TPSS predicts that cubic ReO3 (Pm-3m) has a unit cell volume of 54.52 Å³ and a number of atoms in the cell of 4. r2SCAN+rVV10+SOC gives Pd5SnP (P4/mmm) a unit cell volume (7 atoms) of 107.8 Å³. PET-OMAD-S (machine-learned potential) gives In2PAs (P3m1) a unit cell volume of 107.2 Å³ and a number of formula units Z of 1. r²SCAN predicts that KNaCu2Te2 (C2/m) has a unit cell volume of 313.8 Å³ and a number of atoms in the cell of 12. r2SCAN+rVV10 predicts that Bi4MnSe7 (C2/m) has a unit cell volume of 658.3 Å³ and a number of formula units Z of 2. PBEsol predicts that Ru2PtNi (P3m1) has a unit cell volume of 52.64 Å³ and a number of atoms in the cell of 4. PBE gives hexagonal TaB2 a unit cell volume (3 atoms) of 27.71 Å³. MACE-MPA-0 (machine-learned potential) predicts that Sc2In2BN5 (R3m) has a unit cell volume (hexagonal axes) of 333.0 Å³ and a number of atoms in the cell of 30. PBEsol gives SnHfSi2O8 (P3m1) a unit cell volume (Z = 1) of 265.5 Å³ and a volume per atom of 22.13 Å³. r²SCAN predicts that La2ScNiPt2C4 (Pm) has a unit cell volume (Z = 8) of 1306 Å³ and a volume per atom of 16.33 Å³. PBE gives MgSbAsO6 (P312) a unit cell volume (9 atoms) of 101.8 Å³ and a volume per atom of 11.31 Å³. r²SCAN predicts that ScW2Ge (Pmma) has a unit cell volume (80 atoms) of 1402 Å³. r²SCAN gives Mn2RuRh (P4/mmm) a unit cell volume (4 atoms) of 54.56 Å³ and a volume per atom of 13.64 Å³. PBEsol predicts that Mo3WS12 (P1) has a unit cell volume (16 atoms) of 391.0 Å³ and a volume per atom of 24.44 Å³. r²SCAN gives Na4CuTeO6 (P2/c) a unit cell volume (24 atoms) of 279.8 Å³. r²SCAN predicts that AgTaWMo (Cmm2) has a unit cell volume (8 atoms) of 132.7 Å³. PBEsol predicts that La3Ga (Pm-3m) has a unit cell volume (4 atoms) of 113.0 Å³. r2SCAN+D4 predicts that AuPO4 (P4/n) has a unit cell volume (12 atoms) of 162.1 Å³. PBE gives BaSnS2 (P21/c) a unit cell volume of 486.7 Å³ and a number of formula units Z of 4. revPBE+D3(BJ) gives InGa4P2As3 (R3m) a unit cell volume (hexagonal axes) of 678.5 Å³, a number of formula units Z of 3 and a volume per atom of 22.62 Å³. r2SCAN+D3(BJ) predicts that WSeTe (P-6m2) has a unit cell volume of 137.2 Å³, a number of formula units Z of 2 and a volume per atom of 22.87 Å³. MACE-MPA-0 (machine-learned potential) gives NbTiCSi (P4/mmm) a unit cell volume of 53.91 Å³ and a number of atoms in the cell of 4. HSE06 gives Au3In (Pmmn) a unit cell volume of 147.4 Å³ and a number of formula units Z of 2. OFR2 predicts that Sr3AlO (Pm-3m) has a unit cell volume (Z = 1) of 135.6 Å³ and a volume per atom of 27.11 Å³. r²SCAN gives Au4Sb2O5 (Pnna) a unit cell volume of 722.5 Å³ and a number of formula units Z of 4. LDA gives Ca4Cd2AsPSb2 (Cm) a unit cell volume of 507.6 Å³ and a number of formula units Z of 2. PBE gives Y10NiCd3 (P6_3/mmc) a unit cell volume (28 atoms) of 790.7 Å³ and a volume per atom of 28.24 Å³. rev-vdW-DF2 gives MoOCl4 (I4) a unit cell volume (Z = 2) of 274.6 Å³. PET-OMat-S (machine-learned potential) gives MnAl (P4/mmm) a unit cell volume of 26.59 Å³ and a number of formula units Z of 1. r²SCAN predicts that Ba2Nb5O9 (P4/mmm) has a unit cell volume of 213.9 Å³, a number of atoms in the cell of 16 and a volume per atom of 13.37 Å³. rev-vdW-DF2 gives Ga4TeSe3 (P6_3mc) a unit cell volume (16 atoms) of 421.4 Å³. PET-OMat-S (machine-learned potential) predicts that AuZn5 (P-62m) has a unit cell volume (6 atoms) of 91.72 Å³ and a volume per atom of 15.29 Å³.